Calculated properties

PBEsol gives NaCaC$_{2}$N [Cm, No. 8] a unit cell volume of 134.3 Å³, a number of formula units Z of 2 and a volume per atom of 13.43 Å³.